First-principles data

Compound & Symmetry & Case & Theory & Remark & Result & experiment \\
\hline
2H-NbS2 & P63/mmc, no. 194 & I incorporated on the S sublattice, 1/16 substitution & hybrid DFT (HSE06) & doubtful: the cells may differ in a second way, such as a distortion that only some of them made, so their differences needn't come from the stated change & D(E) averaged from about 0.4 eV below to about 0.4 eV above EF 0.391 states/eV per atom & - \\
tetragonal Sc2RhAg & P4/mmm, no. 123 & - & DFT (r2SCAN) & - & electric field gradient Vzz at Ag -0.83 ×10²¹ V/m²; Ag-site field-gradient asymmetry parameter 0.00 & - \\
tetragonal Ca2Ni4Ge3P & P-4m2, no. 115 & - & DFT (r2SCAN) & - & plasma energy 4.52 eV; root-mean-square Fermi velocity 4.96 ×10⁵ m/s; bulk resistivity × electron mean free path 12.6 ×10⁻¹⁶ Ω m²; minimum plasma frequency 2.32 eV; maximum plasma energy ħω_p 5.29 eV; product of bulk resistivity and mean free path (ρ0λ) along the optimal axis 9.07 ×10⁻¹⁶ Ω m² & - \\
rhombohedral NaInSe2 & R-3m, no. 166 & - & perturbation theory (r2SCAN) & - & ε∞ used in AMSET 6.5 & - \\
rhombohedral Na3Ag3HgCl8 & R-3m, no. 166 & - & DFT (r2SCAN) & - & closest Hg–Cl contact distance 2.69 Å; closest Ag–Cl contact distance 2.77 Å; closest Na–Cl contact distance 2.79 Å & - \\
La2RuZn & Amm2 & - & DFT (r2SCAN) & - & closest Ru–Zn contact distance 2.64 Å; closest La–Ru contact distance 2.79 Å; closest La–Zn contact distance 3.03 Å & - \\
monoclinic Pd8Bi2Se & C2/m, no. 12 & - & DFT (r2SCAN) & - & electric field gradient Vzz at Bi -14.8 ×10²¹ V/m²; Bi-site field-gradient asymmetry parameter 0.36; absolute value of eQV_zz/h at the bismuth nucleus 151 MHz; highest Bi NQR frequency 24.8 MHz; electric field gradient Vzz at Se -4.41 ×10²¹ V/m²; Se-site field-gradient asymmetry parameter 0.54 & - \\
tetragonal Na2U2O5F2 & I4/mmm, no. 139 & - & r2SCAN+U & - & closest U–O contact distance 2.09 Å; closest Na–F contact distance 2.18 Å & - \\
FePt2Zn & I4/mmm & - & DFT (r2SCAN) & - & reflectance (λ = 450 nm) 53 %; reflectance (λ = 550 nm) 56 %; reflectance (λ = 633 nm) 54 %; reflectance (λ = 650 nm) 54 % & - \\
Ruddlesden–Popper NaPrTiO4 & - & (101)-oriented surface, terminated by O over Pr & DFT (r2SCAN) & - & surface energy γ 1.0 J m-2 & - \\
triclinic NaAgHgSiSeTe3 & P1, no. 1 & - & DFT (r2SCAN) & doubtful & mean high-frequency relative permittivity 8.302; polarization-averaged long-wavelength refractive index 2.881 & - \\
orthorhombic Nb2W3Mo & Imma, no. 74 & - & DFT (r2SCAN) & - & average Bader charge of Nb 0.72 e; average Bader charge of W -0.48 e; average Bader charge of Mo 0.02 e & - \\
tetragonal Y2FeRh5B2 & P4/mbm, no. 127 & - & r2SCAN + SOC & - & magnetocrystalline anisotropy K -0.80 MJ/m³; magnetic anisotropy energy (MAE) -0.70 meV per magnetic atom; net spin magnetization 0.38 T & - \\
V4Si4O13 & P-1 & - & r2SCAN+U & - & G 54.6 GPa; elastic modulus (E) 143 GPa; Poisson ratio 0.31; density ρ 3.68 g/cm3; K 125 GPa; A^U 0.61 & - \\
Ta4N3 & I4/mmm & - & DFT (r2SCAN) & without LO-TO splitting & maximum zone-center phonon frequency (no LO-TO splitting) 641 cm⁻¹ & - \\
rock-salt EuSe & Fm-3m, no. 225 & - & rVV10 & without LO-TO splitting & maximum zone-center phonon frequency (no LO-TO splitting) 140 cm⁻¹ & zone-centre TO phonon = 127 cm⁻¹ (face centered cubic) \\
LiCa2AlO4 & I-42m & - & hybrid DFT (HSE06) & - & calculated bandgap 5.0 eV & - \\
trigonal BaMg2BiSb & P3m1, no. 156 & - & r2SCAN+rVV10 and r2SCAN & - & electron Fröhlich parameter αe 0.696; e⁻ polaron binding energy 14 meV; electron polaron effective mass 0.40 m0; Fröhlich polaron coupling constant for holes 0.611; hole polaron binding energy 13 meV; hole effective mass including the polaron correction 0.42 m0 & - \\
orthorhombic Sc3Zn3Al & Imm2, no. 44 & - & DFT (r2SCAN) & - & single-crystal elastic constant C44 71.6 GPa; single-crystal elastic constant C55 40.9 GPa; single-crystal elastic constant C66 70.8 GPa & - \\
Ag5Al & P4/mmm & -1.5% uniaxial strain along [100] & hybrid DFT (HSE06) & - & lowest zone-center optical phonon frequency (negative if imaginary) 56.58 cm⁻¹ & - \\
ZnGa2GeN4 & I-42m & at 300 K & DFT (r2SCAN) & - & third- to second-order force ratio F3/F2 in percent at classical thermal displacements 14; percent of heat-carrying phonon scattering due to four-phonon processes 3; percentage contribution of tunneling to thermal conductivity 0.00 & - \\
spinel ZnAl2Se4 & - & (111)-oriented surface & DFT (r2SCAN) & may be polar & surface energy γ 0.9 J m-2 & - \\
orthorhombic PbUO4 & Pbcm, no. 57 & hole transport & HSE06 + SOC & - & S (300 K, doping 1e+18 cm⁻³) 483 μV/K; S (300 K, doping 1e+19 cm⁻³) 288 μV/K; S (300 K, doping 1e+20 cm⁻³) 115 μV/K; S (300 K, doping 1e+21 cm⁻³) 26 μV/K & - \\
L12 ZrPt3 & Pm-3m, no. 221 & (110)-oriented surface, terminated by 2 Pt over ZrPt & DFT (r2SCAN) & - & work function 4.9 eV & - \\
trigonal RePt2 & P-3m1, no. 164 & (01-12)-oriented surface & r2SCAN+rVV10 & - & surface energy γ 2.5 J m-2 & - \\
K2NF7 & P-1 & - & DFT (r2SCAN) & - & closest N–F contact distance 1.38 Å; closest F–F contact distance 1.95 Å; closest K–F contact distance 2.69 Å & - \\
orthorhombic SrSc2S4 & Pnma, no. 62 & interstitial S, at the chemical potential limit most favorable to the defect & r2SCAN with HSE06 band edges & further charges may be stable & defect formation energy at the valence band maximum (q = 0) 1.45 eV; defect formation energy at the valence band maximum (q = -1) 3.73 eV; defect formation energy at the valence band maximum (q = -2) 5.57 eV & - \\
monoclinic SnPbGe3Si3 & Pm, no. 6 & -1% equibiaxial strain in (001) & PET-OMAD-S (machine-learned potential) & - & elastic strain energy 1.777 meV atom⁻¹; mean in-plane stress σ∥ (positive = tensile) -1.156 GPa & - \\
orthorhombic CsSnBi & C2221, no. 20 & (010)-oriented surface & DFT (r2SCAN) & - & surface energy γ 0.2 J m-2 & - \\
monoclinic CaY2Ag2O5 & C2/m, no. 12 & - & DFT (r2SCAN) & - & magnetic moment 0.0 μB per atom & - \\
trigonal TlPbPmBr6 & P-31c, no. 163 & - & r2SCAN+rVV10 & - & effective mass of conduction electrons within the a–b plane 3.6 m0; me*[001] 1.6 m0 & - \\
trigonal SrBiAsO6 & P312, no. 149 & -2.4% equibiaxial strain in (0001) & PET-OMAD-S (machine-learned potential) & without LO-TO splitting & maximum zone-center phonon frequency (no LO-TO splitting) 649 cm⁻¹ & - \\